DFT results

We ran DFT-PBEsol on CdGeTeO<sub>6</sub> (space group P312, No. 149) and found that its static dielectric constant is 10.9.
When ZnInGaSe<sub>4</sub> (space group I-4, No. 82) is calculated with r²SCAN and r²SCAN+rVV10, the static dielectric constant is 10.1.
We ran r²SCAN and HSE06 on MnTiS<sub>3</sub> (space group R-3, No. 148) and found that its static dielectric constant is 40.5.
When scheelite-type calcium molybdate (+2% biaxial (001) strain at constant perpendicular cell length) is calculated with DFT-r2SCAN, the static dielectric constant is 11.7. In the lab, unstrained CaMoO4 (I41/a) shows a static permittivity of 10.79.
When lithium dysprosium double tungstate (space group P2/c, No. 13) is calculated with DFT-HSE06, the static dielectric constant is 15.2.
We ran DFT-r2SCAN on BaS2O7 (space group P-1) and found that its static dielectric constant is 6.0.
We ran DFT-r2SCAN on ZnGaAlO<sub>4</sub> (space group Imma, No. 74) and found that its static dielectric constant is 9.6.
When Ba<sub>2</sub>Zn<sub>7</sub>F<sub>18</sub> (space group P-1, No. 2) is calculated with DFT-r2SCAN, the static dielectric constant is 9.5.
When Hf3Pd4Bi2Sb2 (space group I-42m) is calculated with DFT-r2SCAN, the static dielectric constant is 21.8.
When potassium aluminate (space group P6<sub>3</sub>/mmc, No. 194) is calculated with r²SCAN+D3(BJ)-ATM, the static dielectric constant is 8.9.
When Cs<sub>2</sub>AlH<sub>5</sub> (space group P4/mmm, No. 123) is calculated with DFT-PBEsol, the static dielectric constant is 8.9.
When AgBi2F8 (space group C2/m) is calculated with r²SCAN and HSE06, the static dielectric constant is 38.3.
When MnSc<sub>2</sub>Se<sub>2</sub>S<sub>2</sub> (space group Cm, No. 8) is calculated with r²SCAN and PBEsol+U, the static dielectric constant is 20.1.
We ran DFT-r2SCAN on Ba<sub>4</sub>AgAuO<sub>6</sub> (space group Cmcm, No. 63) and found that its static dielectric constant is 16.5.
We ran DFT-r2SCAN on K2(OH)Br (space group P21/m) and found that its static dielectric constant is 5.7.
When La3Al5O12 (space group Ia-3d) is calculated with DFT-r2SCAN, the static dielectric constant is 12.3.
We ran DFT-r2SCAN on calcium hexafluorotitanate (space group Fm-3m, No. 225) (+1% [110] uniaxial strain) and found that its static dielectric constant is 5.9.
When wurtzite ZnTe (space group P63mc) is calculated with DFT-PBEsol (remark: doubtful), the static dielectric constant is 11.0. Experiment gives ZnTe (sphalerite, F-43m) a static permittivity of 9.67.
We ran DFT-PBEsol on ordered Ba<sub>0.5</sub>Ca<sub>0.5</sub>F<sub>2</sub> (space group Cmc2<sub>1</sub>, No. 36) and found that its static dielectric constant is 10.3.
When RbLiWO<sub>4</sub> (space group I-4, No. 82) is calculated with DFT-PBEsol, the static dielectric constant is 5.6.
We ran DFT-r2SCAN on Na<sub>2</sub>ThAs<sub>2</sub> (space group P-3m1, No. 164) and found that its static dielectric constant is 19.9.
When Ca<sub>4</sub>MnFe<sub>3</sub>O<sub>10</sub> (space group P2<sub>1</sub>/c, No. 14) is calculated with r²SCAN+U and HSE06, the static dielectric constant is 15.6.
When C<sub>4</sub>H<sub>14</sub>N<sub>2</sub>O<sub>10</sub>Te<sub>2</sub>V<sub>2</sub> (space group P-1, No. 2) is calculated with r²SCAN+U and r²SCAN+U+rVV10, the static dielectric constant is 9.5.
When Sr<sub>3</sub>SSe<sub>2</sub> (space group P-3m1, No. 164) (at 0.5 gigapascals) is calculated with DFT-PBEsol, the static dielectric constant is 11.3.